Computed values

Calculations on VSn₂PtTe₈ in P3m1 with r2SCAN+rVV10 (remark: doubtful: it includes the strain energy of another functional's geometry) yield an enthalpy of formation of -0.27 eV atom⁻¹.

With r2SCAN+U, we obtain for HoCuO3 in Pnma an enthalpy of formation of -2.33 eV atom⁻¹.

With r2SCAN+rVV10, we obtain for CsBaPS₄ in Pnma an enthalpy of formation of -1.46 eV atom⁻¹.

With HSE06+D3, we obtain for calcite-type AlBO3 in R-3c an enthalpy of formation of -2.88 eV atom⁻¹.

Calculations on MgInO₂ in Pmmn with r2SCAN yield an enthalpy of formation of -2.21 eV atom⁻¹.

Calculations on Ni₂Ag₂SnSb in P4mm with r2SCAN+rVV10 yield an enthalpy of formation of 0.06 eV atom⁻¹.

With r2SCAN+rVV10, we obtain for SrYScTe₄ in P2/m an enthalpy of formation of -1.67 eV atom⁻¹.

With r2SCAN, we obtain for Ca₅Si₂N₆ in C2/m an enthalpy of formation of -1.35 eV atom⁻¹.